Calculated properties

Task: estimate the PBEsol result for the cobalt tin sulfide Co₃Sn₂S₂ (space group #166).
Answer: unit cell volume (hexagonal axes) 315.0 Å³ and number of formula units Z 3